DFT results

Within r2SCAN meta-GGA, tetragonal CaCuAuP in P4/nmm, #129 is found to have a volume of the conventional unit cell (Z = 2) of 149.9 Å³.
Within DFT (PBEsol), monoclinic In3Ga3Sb2As3P in Cm, #8 is found to have a volume of the unit cell (Z = 2) of 640.8 Å³.